Simulation summary

r2SCAN predicts that ScGeSbO6 [P42nm] (at 600 K) has a force from third-order IFCs as % of that from second-order IFCs at classical thermal displacements of 18, a percentage of the inverse lifetime of heat-carrying phonons due to four-phonon collisions of 6 and a 100 × κ_C/(κ_P + κ_C) of 8.
r2SCAN+U gives BaSrFe4O8 [P-31m] (at 300 K) an a-axis lattice thermal conductivity of 1.5 W m⁻¹ K⁻¹, a lattice thermal conductivity along [010] of 1.5 W m⁻¹ K⁻¹ and a κ_lat (c axis) of 1.2 W m⁻¹ K⁻¹.
HSE06 gives infinite-layer CuCaO₂ (uniaxial [100] strain of +2%, laterally clamped) a softest optical mode frequency at q = 0 (negative if unstable) of 152.6 1/cm.
r2SCAN with HSE06 band edges gives an Y monovacancy in YSc₃Se₆ (yttrium scandium selenide) [#11] (under the most favorable growth conditions for the defect) a formation energy (E_F = E_g/2) of 0.55 eV.
r2SCAN gives Mg₅Pt₄Au intermetallic [#123] a DOS at E_F of 0.22 per eV per atom.
r2SCAN+U predicts that a random alloy of VRhO3 [R-3c] has a mean atomic volume of 10.3 Å3/atom.
r2SCAN+rVV10 gives Ba₃GaSb₃ (barium gallium antimonide) [#62] a calculated E_g (direct) of 0.57 eV and a calculated energy gap including spin-orbit interaction of 0.38 eV.
r2SCAN predicts that Mg(BF4)F [C2/c] has a shear modulus μ of 25 GPa and an E of 60 GPa.
r2SCAN gives BaLu₂S₄ (barium lutetium sulfide) [#62] an effective electron mass in the b direction of 0.27 m0, an electron effective mass along c of 0.61 m0 and a conduction-band effective mass along a of 0.99 m0.
PBEsol gives Cu₄Ca₂Te₃Se [#8] a softest optical mode frequency at q = 0 (negative if unstable) of 38.32 1/cm.
r2SCAN+rVV10 predicts that Rb₆O₂Se [#12] has a hull distance of 74 meV/atom, an atomisation energy per atom of 2.59 eV atom⁻¹ and a crystal density of 3.12 g/cm3.
r2SCAN+rVV10 gives C₁₂H₂₀CuN₁₂Na₂O₁₈ [#2] an effective density of states in the valence band at 300 K of 7.6e+20 per cm³, an energy separation to the next valence band of the same spin of 0.90 eV and an energy separation between the spin-up and spin-down valence-band maxima of 0.83 eV.